orthorhombic FeLaO3 (space group #62), ion: Cu, by: interstitial, directions: 1 | r2SCAN+U (on a learned potential's structures, which DFT didn't relax again where its forces were small, with any size correction from that potential's own relaxations) | interstitial Cu migration barrier along the lowest-energy path: 0.52 eV